Within DFT-PBEsol, CoAgO<sub>2</sub> (R-3m) is found to have a unit cell volume (hexagonal axes) of 124.4 Å³ and a number of formula units Z of 3.
InBN<sub>2</sub> (P3m1) was studied in r2SCAN+rVV10, where its cell volume V equals 51.82 Å³ and its number of atoms in the cell equals 4.